Simulation summary

Mg<sub>2</sub>Pb<sub>5</sub>S<sub>4</sub>Se<sub>3</sub> (R3m)
functional: hybrid DFT (HSE06)
unit cell volume (hexagonal axes, 42 atoms): 1057 Å³

Ti<sub>4</sub>CuGe<sub>3</sub> (I4/mcm)
functional: DFT (r2SCAN)
volume of the conventional unit cell (Z = 4): 488.0 Å³

ZnC<sub>2</sub>S<sub>2</sub>O<sub>6</sub>F<sub>6</sub> (R-3)
functional: r²SCAN+rVV10
unit-cell volume (hexagonal axes): 629.3 Å³
number of atoms in the cell: 51

Pb<sub>2</sub>SnSiAs<sub>4</sub> (I-42m)
functional: PET-MAD-S 1.6 (machine-learned potential)
cell volume: 482.0 Å³
number of formula units Z: 2

TiNbC (P3m1)
functional: DFT (r2SCAN)
unit cell volume: 40.77 Å³
number of atoms in the cell: 3

CaH<sub>4</sub>O<sub>2</sub>BrCl (Cm)
functional: DFT (PBEsol)
cell volume: 314.6 Å³
number of atoms in the cell: 18

Li<sub>3</sub>Si (P6<sub>3</sub>/mmc)
functional: DFT (r2SCAN)
unit cell volume: 134.2 Å³
number of formula units Z: 2

HfZrMoGa (P4mm)
functional: DFT (PBEsol)
conventional cell volume: 72.05 Å³
number of formula units Z: 1

MgCdTe<sub>2</sub> (R3m)
functional: vdW-DF-C09
cell volume V (hexagonal axes): 404.7 Å³
number of formula units Z: 3

K<sub>2</sub>CdSi (Cmcm)
functional: DFT (r2SCAN)
unit-cell volume: 530.9 Å³
number of formula units Z: 4

NaCoS2 (I-42d)
functional: DFT (r2SCAN)
volume of the unit cell (Z = 4): 313.9 Å³

Mg<sub>3</sub>FeRh<sub>8</sub>O<sub>16</sub> (Cm)
functional: PBE+U
conventional cell volume: 644.0 Å³
number of atoms in the cell: 56

chalcopyrite BeSiN<sub>2</sub> (I-42d)
functional: SOGGA
unit cell volume (16 atoms): 132.9 Å³

Fe<sub>4</sub>Ni<sub>3</sub> (P-1)
functional: DFT (r2SCAN)
volume of the conventional unit cell (14 atoms): 157.6 Å³

Sr<sub>2</sub>Ge<sub>3</sub>Al (P-6m2)
functional: DFT (PBEsol)
cell volume (Z = 1): 148.2 Å³
volume per atom: 24.70 Å³

lacunar spinel GaMo<sub>4</sub>S<sub>8</sub> (F-43m)
functional: LAK
cell volume V (Z = 4): 982.3 Å³

zinc-blende FeN
functional: PET-OMat-S (machine-learned potential)
unit-cell volume: 75.43 Å³
number of atoms in the cell: 8

TlAlF<sub>4</sub> (I4/mcm)
functional: DFT (r2SCAN)
unit-cell volume: 330.5 Å³
number of atoms in the cell: 24

SrCF (C2/m)
functional: SOGGA11
unit-cell volume: 247.6 Å³
number of atoms in the cell: 12

CuGePSe (R3m)
functional: SevenNet-0 (machine-learned potential)
unit cell volume (hexagonal axes, 12 atoms): 253.3 Å³

Sn2Ge2SSe3 (Pm)
functional: rev-vdW-DF2
conventional cell volume: 198.7 Å³
number of atoms in the cell: 8

Ti6Ga2O (Fm-3m)
functional: HISS+SOC
unit cell volume (Z = 4): 521.6 Å³

Zr<sub>2</sub>Nb<sub>3</sub>CrN<sub>6</sub> (P3m1)
functional: DFT (r2SCAN)
unit cell volume: 130.5 Å³
number of formula units Z: 1

TiCu (P-6m2)
functional: DFT (r2SCAN)
unit-cell volume (Z = 1): 28.44 Å³

Nb3V (Fm-3m)
functional: DFT (r2SCAN)
cell volume: 269.9 Å³
number of atoms in the cell: 16

La<sub>2</sub>O<sub>2</sub>BrI (P4mm)
functional: hybrid DFT (HSE06)
volume of the unit cell (6 atoms): 159.2 Å³

Li<sub>2</sub>TiN<sub>2</sub> (P-3m1)
functional: PBEsol+U
cell volume: 43.80 Å³
number of atoms in the cell: 5

Ba<sub>2</sub>TaMoO<sub>6</sub> (Cmcm)
functional: DFT (r2SCAN)
cell volume V: 550.8 Å³
number of atoms in the cell: 40

Te (Pm-3m)
functional: revTPSS
volume of the unit cell: 31.86 Å³
number of atoms in the cell: 1

CaRu2ZrO6 (R32)
functional: DFT (PBE)
unit cell volume (hexagonal axes): 339.7 Å³
number of formula units Z: 3

Ta<sub>2</sub>CrMn (Fm-3m)
functional: hybrid DFT (HSE06)
volume of the unit cell (16 atoms): 228.6 Å³

Mg<sub>6</sub>SnP (Amm2)
functional: DFT (LDA)
volume of the conventional unit cell: 345.1 Å³
number of formula units Z: 2
volume per atom: 21.57 Å³